Cu3O3Si [P1] | r²SCAN | average volume per atom 12 Å³/atom
Br2F4K2V [Fmmm] | r2SCAN+U | computed bandgap 1.4 eV
Ge2K2O7Pb2 [P-3] | r²SCAN | average atomic basin volume of potassium from Bader analysis 19.6 Å³ | average atomic basin volume of lead from Bader analysis 27.7 Å³ | average atomic basin volume of germanium from Bader analysis 8.2 Å³ | average atomic basin volume of oxygen from Bader analysis 16.9 Å³
potassium iron platinum oxide (KFePtO4) [P2/m], temperature: 300 | Boltzmann equation in the hybrid HSE06 (remark: without scattering by spins) | orientationally averaged κ_ph at T = 300 K from the BTE with HSE06 force constants 8.80 W/m-K | min. principal κ_L (300 K, BTE, HSE06) 2.24 W/m-K | ratio of κ_L along the most conductive direction to that along the least conductive at 300 K (Boltzmann transport, HSE06) 6.99
La2OSe2 [Ibam] | DD-PBE0+SOC | computed bandgap 1.5 eV
copper cadmium neptunium oxide (CuCd2NpO6) [C2/m] | r2SCAN+U | average volume per atom 13 Å³/atom
barium telluride (Ba2Te3) [P-1] | HSE06 | computed bandgap 1.4 eV
rhodium ruthenium iridium selenide (Rh2RuIrSe8) [P2/m], Ir-193 Moessbauer spectrometry | r²SCAN | chemical isomer shift of Ir relative to iridium metal -0.71 mm/s
brenkite (CCa2F2O3) | r²SCAN | maximum polar-mode LO frequency ω_LO 1569 1/cm
GeLi2SrTe4 [I-42m] | strained cells' stresses (r2SCAN+rVV10) | longitudinal elastic modulus (AMSET input) 50 GPa
Y6CuTe5 [C2/m] | r2SCAN+rVV10 | orbital-resolved DOS at E_F for Y 4d (eV⁻¹ per Y atom) 0.45 | orbital-resolved DOS at E_F for Cu 3d (eV⁻¹ per Cu atom) 0.11 | orbital-resolved DOS at E_F for Te 5s (eV⁻¹ per Te atom) 0.003 | orbital-resolved DOS at E_F for Te 5p (eV⁻¹ per Te atom) 0.051
Sc-Os-Sn compound Sc2OsSn [P4/mmm] | r²SCAN | computed bandgap 0.0 eV
copper iron selenide [P-42m] | r2SCAN+rVV10 | spin moment of iron 3.25 μB
La3Ga4Al2 [C2/m], (20-1) surface, ending in Ga over La | r²SCAN | work function φ 3.8 eV
CaIn2 [P63/mmc] | r²SCAN | ρλ along the worst axis 135 ×10⁻¹⁶ Ω m²
Heusler AlCu2Zr, neutral Al monovacancy, Al-rich | r²SCAN (remark: ends as Cu on Al's site beside a vacancy of Cu) | unrelaxed E_form 3.11 eV | Δμ_tot 0.0 μB
Cl4I2PuRb2 [C2/m] | r2SCAN+rVV10 shifted to the HSE06 gap | refractive index extrapolated to infinite wavelength 1.87 | ion-clamped dielectric constant 3.50 | refractive index n (λ = 589 nm) 2.06 | optical anisotropy Δn in the long-wavelength limit 0.153 | birefringence Δn at 589 nm 0.316 | E_onset (direct absorption, α = 1/μm) 2.06 eV
Ca2OS [R-3m] | r²SCAN | average volume per atom 18 Å³/atom
NaBaPdH3 [P63/mmc], (0001) surface, ending in half a plane of Na over BaPdH3, from the bulk band edges | HSE06 | surface electron affinity 0.6 eV
Y5Ge3 on a Si(111) substrate | r²SCAN | energy per unit interface area 0.16 J m⁻²
ordered HgS0.125Te0.875 [Fmm2], Al-on-Hg substitution (site 2 of 4), 1 in 16 | MACE-MPA-0 (machine-learned potential) | substitution energy -0.4 eV
mercury indium selenide (Hg2InSe) [C2/m] | r2SCAN+rVV10 | solar absorptance α_s (opaque) 56 % | T_lum (film thickness 10 nm) 26 % | hyperbolic bandwidth 0.00 eV | average imaginary part of the interband relative permittivity (800–2500 nm) 3.6
strontium gallium oxide (Sr3Ga4O9) [P-1] | r²SCAN | highest lattice vibrational frequency 768 1/cm | ω_LO,max at Γ 768 1/cm | average phonon wavenumber 332 1/cm | Debye characteristic temperature from the first moment of the phonon spectrum 637 K | largest frequency gap in the phonon band structure 25 1/cm | phonon zero-point energy E_ZP 61.7 meV/atom
Se-Ge-S glass (26 at.% Ge and 22 at.% S, balance Se) | r2SCAN+rVV10 (remark: a learned potential made the glass) | density ρ 3.67 g/cm³